{"formula": "Al2 O4 Sn1", "sg": "Ama2, No. 40", "case": "holes", "xc": "HSE06 with spin–orbit coupling", "Seebeck coefficient α for a doping density of 1e+18/cm³ at 600 K [μV K⁻¹]": 788, "Seebeck coefficient α for a doping density of 1e+19/cm³ at 600 K [μV K⁻¹]": 590, "Seebeck coefficient α for a doping density of 1e+20/cm³ at 600 K [μV K⁻¹]": 392, "Seebeck coefficient α for a doping density of 1e+21/cm³ at 600 K [μV K⁻¹]": 199}
{"formula": "Cu1 Ge1 Tm1", "sg": "P63/mmc, No. 194", "case": "holes", "xc": "HSE06", "Seebeck coefficient α for a doping density of 1e+18/cm³ at 600 K [μV K⁻¹]": -21, "Seebeck coefficient α for a doping density of 1e+19/cm³ at 600 K [μV K⁻¹]": -21, "Seebeck coefficient α for a doping density of 1e+20/cm³ at 600 K [μV K⁻¹]": -20, "Seebeck coefficient α for a doping density of 1e+21/cm³ at 600 K [μV K⁻¹]": -13}
{"formula": "Ca2 Sn1", "sg": "Pnma, No. 62", "case": "holes", "xc": "r2SCAN with spin–orbit coupling", "remark": "The undoped crystal's own electrons and holes change the coefficient by 10 μV/K or more up to 10¹⁹ per cm³ at 600 K and up to 10²⁰ at 900 K, and the second set's often at heavier doping and lower temperature too. Those values, of which some even have their sign reversed, hang on the gap, and on giving electrons and holes the same relaxation time. r2SCAN usually makes a gap too narrow. HSE06 gives these bands a gap of 0.37 eV", "Seebeck coefficient α for a doping density of 1e+18/cm³ at 600 K [μV K⁻¹]": 25, "Seebeck coefficient α for a doping density of 1e+19/cm³ at 600 K [μV K⁻¹]": 272, "Seebeck coefficient α for a doping density of 1e+20/cm³ at 600 K [μV K⁻¹]": 137, "Seebeck coefficient α for a doping density of 1e+21/cm³ at 600 K [μV K⁻¹]": 33}
{"formula": "Hg2 O3 Zn1", "sg": "Cmc21, No. 36", "case": "holes", "xc": "r2SCAN with spin–orbit coupling", "remark": "The undoped crystal's own electrons and holes change the coefficient by 10 μV/K or more up to 10²⁰ per cm³ at 300 K, up to 10²⁰ at 600 K and up to 10²¹ at 900 K, and the second set's often at heavier doping and lower temperature too. Those values, of which some even have their sign reversed, hang on the gap, and on giving electrons and holes the same relaxation time. r2SCAN usually makes a gap too narrow. HSE06 gives these bands a gap of 0.08 eV", "Seebeck coefficient α for a doping density of 1e+18/cm³ at 600 K [μV K⁻¹]": -60, "Seebeck coefficient α for a doping density of 1e+19/cm³ at 600 K [μV K⁻¹]": -48, "Seebeck coefficient α for a doping density of 1e+20/cm³ at 600 K [μV K⁻¹]": 72, "Seebeck coefficient α for a doping density of 1e+21/cm³ at 600 K [μV K⁻¹]": 122}
{"formula": "AgIn(SeO4)2", "sg": "C2/m", "case": "electrons", "xc": "r2SCAN with spin–orbit coupling", "Seebeck coefficient α for a doping density of 1e+18/cm³ at 600 K [μV K⁻¹]": -471, "Seebeck coefficient α for a doping density of 1e+19/cm³ at 600 K [μV K⁻¹]": -276, "Seebeck coefficient α for a doping density of 1e+20/cm³ at 600 K [μV K⁻¹]": -108}
{"formula": "H1 N1 Sr2", "sg": "R-3m, No. 166", "case": "mobile electrons", "xc": "r2SCAN with spin–orbit coupling", "Seebeck coefficient α for a doping density of 1e+18/cm³ at 600 K [μV K⁻¹]": -649, "Seebeck coefficient α for a doping density of 1e+19/cm³ at 600 K [μV K⁻¹]": -451, "Seebeck coefficient α for a doping density of 1e+20/cm³ at 600 K [μV K⁻¹]": -258, "Seebeck coefficient α for a doping density of 1e+21/cm³ at 600 K [μV K⁻¹]": -105}
{"formula": "Ag2CrO4", "sg": "Fd-3m", "case": "electrons", "xc": "HSE06 with spin–orbit coupling", "Seebeck coefficient α for a doping density of 1e+18/cm³ at 600 K [μV K⁻¹]": -815, "Seebeck coefficient α for a doping density of 1e+19/cm³ at 600 K [μV K⁻¹]": -617, "Seebeck coefficient α for a doping density of 1e+20/cm³ at 600 K [μV K⁻¹]": -419, "Seebeck coefficient α for a doping density of 1e+21/cm³ at 600 K [μV K⁻¹]": -225}
{"formula": "Al1 F4 K1", "sg": "P21/m, No. 11", "case": "holes", "xc": "HSE06 with spin–orbit coupling", "remark": "The holes are so heavy that they may hop rather than move in bands, which the calculation assumes", "Seebeck coefficient α for a doping density of 1e+18/cm³ at 600 K [μV K⁻¹]": 840, "Seebeck coefficient α for a doping density of 1e+19/cm³ at 600 K [μV K⁻¹]": 641, "Seebeck coefficient α for a doping density of 1e+20/cm³ at 600 K [μV K⁻¹]": 443, "Seebeck coefficient α for a doping density of 1e+21/cm³ at 600 K [μV K⁻¹]": 242}